| Crystal | Symmetry | Method | Remark | B/G | Compressional wave velocity [km/s] | Shear-wave speed cs [km/s] | Average sound speed v_avg [km/s] | θD [K] | κ_min [W m⁻¹ K⁻¹] |
|---|---|---|---|---|---|---|---|---|---|
| LaYBiAs | R3m | r2SCAN+rVV10 | metallic, and in good metals electrons carry most of the heat | 1.68 | 4.09 | 2.36 | 2.62 | 251 | 0.51 |
| SrEr2Se4 | Pnma | r2SCAN+rVV10 | - | 1.90 | 3.96 | 2.20 | 2.45 | 244 | 0.52 |
| Ca2CoIrO6 | P21/c | r2SCAN+U | - | 2.31 | 6.21 | 3.25 | 3.64 | 480 | 1.4 |
| AgMnO2 | Cmcm | r2SCAN+U | - | 3.47 | 5.16 | 2.35 | 2.65 | 339 | 1.0 |
| CaScNi2P2 | P-3m1 | DFT (r2SCAN) | metallic, and in good metals electrons carry most of the heat | 1.96 | 6.54 | 3.60 | 4.02 | 473 | 1.2 |
| SrY2Se3 | Immm | r2SCAN+rVV10 | metallic, and in good metals electrons carry most of the heat | 1.75 | 4.81 | 2.74 | 3.05 | 309 | 0.66 |
| Ca6Ag2In | Immm | DFT (r2SCAN) | metallic, and in good metals electrons carry most of the heat | 1.78 | 3.83 | 2.17 | 2.42 | 228 | 0.46 |
| Nd2MoO4(SeO3)2 | P-1 | DFT (r2SCAN) | - | 1.86 | 4.82 | 2.69 | 3.00 | 365 | 0.95 |
| Mg14ZnMnO16 | Pmmm | r2SCAN+U | - | 1.35 | 9.20 | 5.61 | 6.20 | 873 | 2.5 |
| MgV4O10·4H2O | P-1 | r2SCAN+U | - | 2.01 | 5.28 | 2.89 | 3.22 | 433 | 1.3 |
| CrPdPt6 | P4/mmm | DFT (r2SCAN) | metallic, and in good metals electrons carry most of the heat | 3.11 | 4.34 | 2.06 | 2.32 | 280 | 0.77 |
| CsSb2Se4 | P-1 | r2SCAN+rVV10 | - | 1.78 | 2.68 | 1.52 | 1.68 | 160 | 0.32 |
| Sc5Te6 | C2/m | r2SCAN+rVV10 | metallic, and in good metals electrons carry most of the heat | 1.53 | 4.35 | 2.57 | 2.85 | 283 | 0.59 |
| zinc blende BePo | F-43m | DFT (r2SCAN) | - | 1.46 | 3.68 | 2.20 | 2.43 | 247 | 0.52 |
| Sc2RuPt | P4/mmm | DFT (r2SCAN) | metallic, and in good metals electrons carry most of the heat | 2.13 | 5.16 | 2.77 | 3.09 | 359 | 0.91 |
| La3MoO6 | R-3 | r2SCAN+U | - | 3.23 | 5.36 | 2.51 | 2.82 | 330 | 0.89 |
| Y2IrO6 | P42/mnm | DFT (r2SCAN) | - | 2.77 | 6.27 | 3.10 | 3.48 | 435 | 1.2 |
| double perovskite Gd2ZnTiO6 | - | DFT (r2SCAN) | - | 2.38 | 6.18 | 3.21 | 3.59 | 471 | 1.4 |
| K4CdAs2 | R-3m | r2SCAN+rVV10 | - | 2.14 | 3.24 | 1.74 | 1.94 | 172 | 0.33 |
| V5Mo4Pd | P4/mmm | DFT (r2SCAN) | metallic, and in good metals electrons carry most of the heat | 3.26 | 6.00 | 2.80 | 3.15 | 386 | 1.1 |
| Sr2VS4 | P21/m | r2SCAN+rVV10 | - | 2.23 | 4.25 | 2.25 | 2.52 | 258 | 0.58 |
| MgAg5Zn4 | P4/mmm | DFT (r2SCAN) | metallic, and in good metals electrons carry most of the heat | 3.26 | 4.00 | 1.86 | 2.10 | 248 | 0.68 |
| HfRhIn | P-62m | DFT (r2SCAN) | metallic, and in good metals electrons carry most of the heat | 3.54 | 4.21 | 1.91 | 2.15 | 242 | 0.64 |
| YSb3O9 | Cmcm | DFT (r2SCAN) | - | 2.75 | 6.12 | 3.03 | 3.40 | 434 | 1.2 |
| C15 NdPt2 | - | DFT (r2SCAN) | metallic, and in good metals electrons carry most of the heat | 2.25 | 4.19 | 2.21 | 2.48 | 274 | 0.66 |
| BaAu2GeSeS3 | P1 | r2SCAN+rVV10 | - | 3.11 | 2.85 | 1.35 | 1.52 | 154 | 0.36 |
| Cs2ZnBr4 | Pnma | r2SCAN+rVV10 | - | 2.13 | 2.38 | 1.28 | 1.43 | 128 | 0.25 |
| GdTa3O9 | P21/m | DFT (r2SCAN) | - | 1.59 | 5.62 | 3.29 | 3.65 | 467 | 1.3 |
| LaCO | C2/m | DFT (r2SCAN) | - | 3.43 | 4.91 | 2.25 | 2.53 | 292 | 0.78 |
| YScAu6 | Pmm2 | DFT (r2SCAN) | metallic, and in good metals electrons carry most of the heat | 3.54 | 3.41 | 1.54 | 1.74 | 195 | 0.51 |
| HfTiAuN | Cmcm | DFT (r2SCAN) | metallic, and in good metals electrons carry most of the heat | 2.25 | 4.96 | 2.62 | 2.93 | 359 | 0.96 |
| Ba2NdIrO6 | Fm-3m | DFT (r2SCAN) | - | 2.34 | 5.48 | 2.86 | 3.20 | 383 | 1.0 |